Zr2N [No. 136] was studied in PBEsol, where its volume of the conventional unit cell equals 94.49 Å³ and its number of formula units Z equals 2.

Zn2SnSe4 [No. 121] was studied in MS1, where its cell volume V (14 atoms) equals 366.1 Å³.

Within r2SCANh, aluminum nitride (AlN) is found to have a unit cell volume of 41.36 Å³ and a number of formula units Z of 2.

Li2La6Y2Si6O24(O2) [No. 2] was studied in r2SCAN, where its unit-cell volume (Z = 1) equals 545.2 Å³.